Computed values

| Compound | Symmetry | Method | Result |
|---|---|---|---|
| monoclinic K₂LaTh₅O₁₁N | Cm, no. 8 | HSE | unit cell volume (Z = 2) 723.2 Å³ |
| ZnSc₂O₄ spinel | - | rigid-ion Morse (force field) | unit cell volume 663.4 Å³; number of formula units Z 8 |
| cubic Sc₂ZnAg | Fm3̄m, no. 225 | GGA-PBEsol | unit cell volume 300.2 Å³; number of atoms in the cell 16 |
| rock-salt LuS | Fm3̄m, no. 225 | MACE-MPA-0 (machine-learned potential) | unit cell volume (8 atoms) 157.8 Å³ |
| monoclinic Si₄As₂S₁₁ | Cm, no. 8 | r²SCAN | unit cell volume (34 atoms) 1336 Å³; volume per atom 39.29 Å³ |
| PtTe | P63/mmc | GGA-PBEsol | unit cell volume (Z = 2) 85.55 Å³ |
| Cu5Al7 | Amm2 | GGA-PBEsol | unit cell volume 329.1 Å³; number of formula units Z 2; volume per atom 13.71 Å³ |
| monoclinic Mg₃In₂S₆ | C2/m, no. 12 | r²SCAN | unit cell volume 444.6 Å³; number of formula units Z 2; volume per atom 20.21 Å³ |
| monoclinic AgHg₂InS₄ | Cm, no. 8 | PET-MAD-S 1.6 (machine-learned potential) | unit cell volume (16 atoms) 407.0 Å³ |
| cubic AlGa₃N₄ | P4̄3m, no. 215 | LAK | unit cell volume 91.38 Å³; number of formula units Z 1 |
| chalcopyrite AgGaSe2 | I-42d | LDA | unit cell volume 381.8 Å³; number of atoms in the cell 16 |
| monoclinic NbVO₅ | Cm, no. 8 | PET-OMAD-S (machine-learned potential) | unit cell volume (14 atoms) 181.9 Å³; volume per atom 12.99 Å³ |
| rhombohedral Zn₄S₃Te | R3m, no. 160 | r2SCAN+D3(BJ)-ATM | unit cell volume (hexagonal axes, 24 atoms) 514.1 Å³; volume per atom 21.42 Å³ |
| rhombohedral RbBi(SeO₄)₂ | R3̄, no. 148 | r²SCAN | unit cell volume (hexagonal axes) 604.8 Å³; number of formula units Z 3; volume per atom 16.80 Å³ |
| HgSnBiAs | I212121 | r2SCAN+SOC | unit cell volume 530.4 Å³; number of formula units Z 4 |
| marcasite LiO₂ | - | r2SCANh | unit cell volume (Z = 2) 54.24 Å³; volume per atom 9.040 Å³ |